gadolinium oxide Gd$_{2}$O$_{3}$ [C2/m, no. 12] | r2SCAN, with HSE06's ε∞ | highest optical phonon frequency for q → 0 including the nonanalytic term 622 1/cm